Calculated properties

- CuKRbP (P2₁/m, no. 11): r²SCAN unit cell volume 220.6 Å³, number of formula units Z 2, volume per atom 27.57 Å³
- Pb4MgTeSe4 (I4/m): PET-OMAD-S (machine-learned potential) unit cell volume 557.0 Å³, number of atoms in the cell 20, volume per atom 27.85 Å³